{"compound": "Fe2Pd3Au", "space_group": "P4/mmm", "system": "spins alternating (100) planes", "method": "OFR2", "remark": "doubtful: it includes the strain energy of another functional's geometry", "energy relative to the ferromagnetically initialized state [meV per Fe atom]": 72.42}